First-principles data

- RbIn2TiBr6 [P-1]: r²SCAN+U+rVV10 total spin moment 1.0 μB/formula unit
- Ba4CuN3 [P2/m]: r²SCAN total magnetic moment per formula unit 0.07 μB
- VNiC [Pma2]: r²SCAN (remark: the magnetic order is undecided) magnetic moment 0.5 μB per formula unit
- RuFe [Pm-3m]: vdW-DF-cx (remark: other calculations of this phase find no net moment) total spin moment 2.93 μB/formula unit
- AuInGa [F-43m]: r²SCAN+rVV10 net magnetic moment per formula unit 0.00 μB
- GdRhP [I4_1md]: r²SCAN (remark: other calculations of this phase find no net moment) net magnetic moment 7.12 μB/formula unit
- CrFeAs2 [Pmc2_1]: PBE (remark: another spin order may be lower) magnetic moment per formula unit 2.22 μB
- Sc2Mg5Zr [Amm2]: r²SCAN total magnetic moment 0.00 μB/formula unit
- Li4Mo5O10 [P-1]: r²SCAN+U net moment 0.00 μB/formula unit
- Fe6PtCo [P4/mmm]: PW91 total magnetic moment 17.95 μB/formula unit
- Co2FeGe [Pm-3m]: HSE06 (remark: another spin order may be lower) total magnetic moment 6.0 μB per formula unit
- RuMn3Se8 [R-3]: optB88-vdW (remark: another spin order may be lower) total magnetic moment per formula unit 3.07 μB
- KLiTiS3 [C2/c]: r²SCAN magnetic moment 0.00 μB/formula unit
- BaAc2O4 [Pnma]: r²SCAN net magnetic moment 0.00 μB/formula unit
- Cu3O4 [Pm-3n]: r²SCAN total spin moment 0.00 μB/formula unit
- ReCoCuPb [F-43m]: PBEsol (remark: another spin order may be lower) total spin moment 2.45 μB/formula unit
- Ru2Co3Ni3 [P4mm]: PBE (remark: another spin order may be lower) net moment 8.01 μB per formula unit
- Zn4P6N12S [I-43m]: r²SCAN net magnetic moment 0.00 μB/formula unit
- SrAg3 [Pnma]: r²SCAN total magnetic moment 0.00 μB/formula unit
- Rb2MnFeC6N6 [Fm-3m]: r²SCAN-L (remark: another spin order may be lower) magnetic moment 1.00 μB/formula unit
- Co3Si [Pmmn]: HSEsol magnetic moment per formula unit 4.91 μB
- V2CAs MAX phase: PBE+D3 net moment 0.00 μB per formula unit
- MgZrN2 [R-3m]: PBE magnetic moment 0.00 μB/formula unit
- Sc2OCl2 [C2/m]: r²SCAN+rVV10 magnetic moment per formula unit 0.00 μB